Calculated properties

Formula	Symmetry	Theory	Result
La3Ag2Au4	C2/m	DFT-r2SCAN	cell volume V (Z = 2) 438.3 Å³
AuHf4Ir	P4/mmm, tetragonal	DFT-r2SCAN	cell volume V 117.3 Å³; number of formula units Z 1
ordered HgSe0.5Te0.5	R3m, rhombohedral	MACE-MPA-0 (machine-learned potential)	cell volume V (hexagonal axes, 12 atoms) 409.3 Å³; volume per atom 34.11 Å³
EuInN	P4/nmm, tetragonal	DFT-r2SCAN	cell volume V (Z = 2) 115.3 Å³
AlBeO6SiV	Pna21, orthorhombic	r2SCAN+U	cell volume V (Z = 4) 341.2 Å³
CaLa2Te3	P-3m1, trigonal	r2SCAN+SOC	cell volume V (Z = 1) 202.3 Å³
GeIr2Mo2Si3	P4mm, tetragonal	PET-OMat-S (machine-learned potential)	cell volume V 112.6 Å³; number of formula units Z 1; volume per atom 14.07 Å³
AuGa2	Fm-3m, cubic	DFT-PBE	cell volume V 238.2 Å³; number of atoms in the cell 12